First-principles data

[r2SCAN] Co2ZrSc [P4/mmm]: Zr NQCC (absolute value) = 2.87 MHz, max. NQR freq. (Zr) = 0.860 MHz, electric field gradient Vzz at Co = -0.21 ×10²¹ V/m², quadrupole asymmetry parameter for cobalt = 0.00, Co NQCC (absolute value) = 2.12 MHz, max. NQR freq. (Co) = 0.454 MHz
[r2SCAN] NpScMgO6 [P-31c]: Sc NQCC (absolute value) = 2.60 MHz, max. NQR freq. (Sc) = 0.557 MHz, electric field gradient Vzz at Np = 20.7 ×10²¹ V/m², quadrupole asymmetry parameter for neptunium = 0.00, electric field gradient Vzz at O = 3.55 ×10²¹ V/m², quadrupole asymmetry parameter for oxygen = 0.55